Sm2Be2GeO7 (P-421m)
functional: DFT (r2SCAN)
Cv (T = 50 K): 26 J/(mol K)
Cv (T = 100 K): 77 J/(mol K)
Cv (T = 200 K): 156 J/(mol K)
Cv (T = 298 K): 206 J/(mol K)
Cv (T = 600 K): 268 J/(mol K)
Cv (T = 1000 K): 287 J/(mol K)